Simulation summary

Crystal  Space group  System  Theory  Result
Sc2RhZn  Pmma  -  r²SCAN  ε2^inter(0.5 eV) 66; ε2^inter(0.75 eV) 41; ε2^inter(1 eV) 31; ε2^inter(1.25 eV) 24; ε2^inter(1.5 eV) 19; ε2^inter(2 eV) 12
Cs2KTlAs2  Ibam, orthorhombic  -  r²SCAN+rVV10  absolute value of the nuclear quadrupole coupling constant of potassium 3.46 MHz; position of the highest-frequency peak in the potassium NQR spectrum 1.99 MHz; electric field gradient (EFG) Vzz at thallium nuclei -1.47 ×10²¹ V/m²; (Vxx − Vyy)/Vzz at the Tl site 0.20; electric field gradient (EFG) Vzz at arsenic nuclei -21.5 ×10²¹ V/m²; (Vxx − Vyy)/Vzz at the As site 0.10
Ba2Cu3O5  Cmmm, orthorhombic  -  r²SCAN  average volume per atom 15 Å^3/atom
melilite-type strontium magnesium disilicate  -  -  r²SCAN  maximum thickness-extensional electromechanical coupling k_t² 0.0 %; d33,max 0.1 pC/N; e33,max 0.02 C/m²; maximum e31,f 0.15 C/m²; g33,max 0.9 mV m/N; maximum piezoelectric energy-harvesting FOM (e31,f)²/(ε_0ε_r) 0.4 GPa
indium(I) iodide (111) [Cmcm] on lithium fluoride (100) [Fm-3m]  -  -  r²SCAN+rVV10  ideal work of separation (W_sep) 0.207 J m-2; minimum atom–atom distance between film and substrate 2.91 Å; interface dipole barrier 0.305 eV
PtNb2S6  C2/m, monoclinic  two-dimensional crystal, N = 2 layers  TM  density of states within about 0.2 eV of the Fermi energy 0.143 states/eV per atom
La5Au3Al17  I4mm  -  r²SCAN  La 5d contribution to N(EF) in states per eV per La atom 0.39; La 4f contribution to N(EF) in states per eV per La atom 0.10; Au 5d contribution to N(EF) in states per eV per Au atom 0.042; Al 3p contribution to N(EF) in states per eV per Al atom 0.17
La2MgWO6  P-1, triclinic  -  HSE06  calculated band-gap energy 1.6 eV